DFT-PBE gives YWB2 (space group Pnma) a shear modulus of 124.1 GPa and a Young's modulus of 305 GPa.